DFT results

Crystal & Space group & Case & Functional & Remark & net magnetic moment μ [Bohr magnetons per atom] \\
\hline
Sc8Zr4Co2RuSnSi2 & Immm & - & r2SCAN meta-GGA & - & 0.00 \\
yttrium zirconate & No. 227 & - & HSE06 hybrid DFT & - & 0.00 \\
Li3Nb3Mo4B20 & Imm2 & - & r2SCAN meta-GGA & - & 0.00 \\
P$_4$Se$_5$ & No. 33 & - & HSE06+D3 & - & 0.00 \\
Ti2Nb3MoC6 & C2/m & - & r2SCAN meta-GGA & - & 0.00 \\
Hf2Mn3Fe & R-3m & +2% uniaxial strain along [0001] & optB86b-vdW & - & 0.50 \\
Mn3Ta2O8 & I41/a & - & r²SCAN+D4 & in its own antiferromagnetic order & 0.00 \\
CaInIrO$_6$ & No. 163 & - & r2SCAN meta-GGA & - & 0.22 \\